Simulation summary

Compound & Space group & Case & Theory & Remark & Result \\
\hline
MnCo$_2$Pb & Fm$\bar{3}$m, no. 225 & uniaxially strained by +1.5% along [001] & MS-B86bl & - & net magnetization 1.3 μB per atom \\
Cs6ZnBr8 & R-3 & - & r2SCAN+rVV10 & - & electron effective mass m* 0.68 mₑ \\
ErMn2O5 & Pbam & - & r2SCAN+U & - & C$_{11}$ 211 GPa; C$_{12}$ 114 GPa; C$_{13}$ 124 GPa; C$_{22}$ 376 GPa; C$_{23}$ 124 GPa; C$_{33}$ 382 GPa \\
BaCa$_2$PdO$_5$ & Immm, no. 71 & holes & r2SCAN + spin-orbit coupling & The undoped crystal's own electrons and holes change the coefficient by 10 μV/K or more up to 10²⁰ per cm³ at 300 K, up to 10²¹ at 600 K and up to 10²¹ at 900 K, and the second set's often at heavier doping and lower temperature too. Those values, of which some even have their sign reversed, hang on the overlap, and on giving electrons and holes the same relaxation time. r2SCAN can close a real gap. HSE06 gives these bands a gap of 1.29 eV & (S²σ/τ)_max at T = 300 K 6.6 ×10¹⁰ W/(m K² s); (S²σ/τ)_max at T = 600 K 7.1 ×10¹⁰ W/(m K² s) \\
quadruple perovskite YCu3Fe4O12 & Im-3 & - & r2SCAN+U & - & energy above the convex hull 24 meV per atom; ρ$_{calc}$ 5.78 g/cm³ \\
LaCmZr2O7 & Imma & - & DFT (r2SCAN) & - & computed band gap with SOC 3.07 eV \\
GdB$_3$O$_6$ & R3, no. 146 & - & DFT (r2SCAN) & - & heat of formation -2.9 eV atom⁻¹ \\
β-Si$_3$N$_4$ & P6$_3$/m, no. 176 & complex formed by Si-site C and Si-site C (C$_\text{Si}$–C$_\text{Si}$) & PBE0 & C_Si–C_Si(-4) may not be converged & transition level (2−/4−) above E$_v$ 4.95 eV \\
BaPd$_2$Si & Cmcm, no. 63 & - & DFT (r2SCAN) & - & EFG tensor eigenvalue V$_{zz}$ for Ba -15.2 ×10²¹ V/m²; EFG asymmetry (Ba) 0.63; Ba NQCC (absolute value) 86.6 MHz; highest zero-field quadrupole resonance frequency of the Ba nuclei 46.0 MHz; EFG tensor eigenvalue V$_{zz}$ for Pd 11.1 ×10²¹ V/m²; EFG asymmetry (Pd) 0.43 \\
Ca4Al3CrSiBO14 & P1 & - & HSE06, on the structure from r2SCAN+U & - & ε$_∞$ 2.96 \\
Cs$_2$HfBr$_5$I & I4mm, no. 107 & uniaxially strained by -2% along [110] & DFT-PBEsol & - & lowest optical phonon frequency at Γ (imaginary shown as negative) 18.69 cm-1; average high-frequency dielectric constant 3.681; directionally averaged long-wavelength refractive index 1.919 \\
La$_8$Co$_2$Ru & C2/m, no. 12 & - & DFT (r2SCAN) & - & imaginary part of the interband dielectric function at 0.5 eV 82; imaginary part of the interband dielectric function at 0.75 eV 57; imaginary part of the interband dielectric function at 1 eV 46; imaginary part of the interband dielectric function at 1.25 eV 37; imaginary part of the interband dielectric function at 1.5 eV 29; imaginary part of the interband dielectric function at 2 eV 20 \\
Zn2InSbO6 & R3 & - & DFT (r2SCAN) & - & electron DOS mass m$_{de}$ 0.23 mₑ; effective conduction band density of states (300 K) 2.8e+18 cm^-3; E$_{CB2}$ − E$_{CB1}$ 4.45 eV; hole mass 4.2 mₑ; valence-band density-of-states effective mass 8.3 mₑ; effective density of states in the valence band at 300 K 6e+20 cm^-3 \\
La$_3$ONTe$_2$ & Pnma, no. 62 & - & r2SCAN+rVV10 shifted to the HSE06 gap & - & computed absorption threshold measured from the band-gap energy 0.16 eV; α$_{dir}$(589 nm) 0.82 per μm; limiting efficiency of a 0.5-micrometre-thick solar cell based on the direct absorption spectrum 19.5 % \\
Pb$_2$BiTaO$_6$ & R$\bar{3}$, no. 148 & - & DFT (r2SCAN) & - & electron effective mass m* 0.72 mₑ \\
CeCuAl & P$\bar{6}$2m, no. 189 & - & DFT (r2SCAN) & - & heat of formation -0.4 eV atom⁻¹ \\
Au7AgPdSn3 & Imm2 & - & LAK & doubtful: it includes the strain energy of another functional's geometry & heat of formation 0.0 eV atom⁻¹ \\
LiTbGe & P-62m & electrons & hybrid DFT (HSE06) & - & 900 K Seebeck coefficient when doped to 1e+18 carriers per cubic centimeter -29 μV K⁻¹; 900 K Seebeck coefficient when doped to 1e+19 carriers per cubic centimeter -32 μV K⁻¹; 900 K Seebeck coefficient when doped to 1e+20 carriers per cubic centimeter -57 μV K⁻¹; 900 K Seebeck coefficient when doped to 1e+21 carriers per cubic centimeter -34 μV K⁻¹ \\
Al(100)/1L-h-BN junction & - & - & r2SCAN+rVV10 & - & unrelaxed work of adhesion 0.268 J/m2; interfacial spacing 3.699 Å; contact work function 4.365 eV; change in E$_{vac}$ after adding the 2D layer -0.387 eV \\
Li$_2$CuSbS$_4$ & Pc, no. 7 & - & DFT-PBEsol & - & volume per atom 21 Å³/atom \\
Cr$_3$Nb(PO$_4$)$_6$ & R3, no. 146 & - & hybrid DFT (HSE06) & - & computed energy band gap 0.9 eV \\
Pt$_5$Se$_7$Te$_3$ & P1, no. 1 & Te-site Br (Br$_\text{Te}$) (site 3 of 3), 1 out of 6 & PET-OMat-S (machine-learned potential) & doubtful: it includes the strain energy of another functional's geometry & substitutional energy 0.6 eV \\
delafossite AgAlO$_2$ & R$\bar{3}$m, no. 166 & uniaxially strained by +0.75% along [11$\bar{2}$0] & HLE16 & - & median photon energy hν for optical transitions 6.645 eV \\
Fe$_4$Al$_2$C & I4$_1$/amd, no. 141 & - & DFT (r2SCAN) & - & R at λ = 450 nm 45 %; R at λ = 550 nm 47 %; R at λ = 633 nm 48 %; R at λ = 650 nm 48 % \\